First-principles data

LaInMo2O8 (P-3m1, no. 164)
functional: r²SCAN+U
second-order elastic constant C11: 54.0 GPa
second-order elastic constant C12: 31.2 GPa
second-order elastic constant C13: 18.8 GPa
second-order elastic constant C33: 36.2 GPa
second-order elastic constant C44: 7.1 GPa
second-order elastic constant C14: -2.7 GPa

C8H20N2O4 (P-1, no. 2)
functional: r²SCAN+rVV10
second-order elastic constant C11: 31.3 GPa
second-order elastic constant C12: 14.1 GPa
second-order elastic constant C13: 10.4 GPa
second-order elastic constant C22: 21.3 GPa
second-order elastic constant C23: 8.7 GPa
second-order elastic constant C33: 18.9 GPa

Fe2Ni2Cu (C2/m, no. 12)
functional: r2SCAN
second-order elastic constant C44: 117 GPa
second-order elastic constant C55: 57.6 GPa
second-order elastic constant C66: 112 GPa
second-order elastic constant C15: 56.6 GPa
second-order elastic constant C25: -4.3 GPa
second-order elastic constant C35: -38.4 GPa

NaP4N7 (C2/c, no. 15)
functional: r2SCAN
second-order elastic constant C11: 212 GPa
second-order elastic constant C12: 31.3 GPa
second-order elastic constant C13: 59.1 GPa
second-order elastic constant C22: 259 GPa
second-order elastic constant C23: 58.6 GPa
second-order elastic constant C33: 298 GPa

Bi3Te (Pmm2)
functional: r²SCAN+rVV10
second-order elastic constant C11: 61.5 GPa
second-order elastic constant C12: 18.5 GPa
second-order elastic constant C13: 55.9 GPa
second-order elastic constant C22: 102 GPa
second-order elastic constant C23: 16.1 GPa
second-order elastic constant C33: 57.7 GPa

Y2Sc2Si2O (I4/mmm)
functional: r2SCAN
second-order elastic constant C11: 206 GPa
second-order elastic constant C12: 66.6 GPa
second-order elastic constant C13: 48.0 GPa
second-order elastic constant C33: 167 GPa
second-order elastic constant C44: 55.3 GPa
second-order elastic constant C66: 89.2 GPa

CaAgGa2 (Pnma, no. 62)
functional: r2SCAN
second-order elastic constant C11: 104 GPa
second-order elastic constant C12: 48.2 GPa
second-order elastic constant C13: 41.0 GPa
second-order elastic constant C22: 114 GPa
second-order elastic constant C23: 42.6 GPa
second-order elastic constant C33: 113 GPa

Sr4Au3Zn (Pmm2, no. 25)
functional: r2SCAN
second-order elastic constant C11: 52.8 GPa
second-order elastic constant C12: 31.3 GPa
second-order elastic constant C13: 27.3 GPa
second-order elastic constant C22: 60.9 GPa
second-order elastic constant C23: 30.3 GPa
second-order elastic constant C33: 49.3 GPa

HfRhCu (Cmcm, no. 63)
functional: r2SCAN
second-order elastic constant C44: 47.4 GPa
second-order elastic constant C55: 85.3 GPa
second-order elastic constant C66: 54.7 GPa

BaRhSn (C2/m, no. 12)
functional: r2SCAN
second-order elastic constant C11: 49.5 GPa
second-order elastic constant C12: 27.5 GPa
second-order elastic constant C13: 13.8 GPa
second-order elastic constant C22: 90.1 GPa
second-order elastic constant C23: 20.8 GPa
second-order elastic constant C33: 59.7 GPa

Ca4Si2O7F2 (P21/c)
functional: r2SCAN
second-order elastic constant C11: 165 GPa
second-order elastic constant C12: 59.9 GPa
second-order elastic constant C13: 61.2 GPa
second-order elastic constant C22: 165 GPa
second-order elastic constant C23: 61.1 GPa
second-order elastic constant C33: 150 GPa

SrHfSi2O7 (C2, no. 5)
functional: r2SCAN
second-order elastic constant C46: 25.5 GPa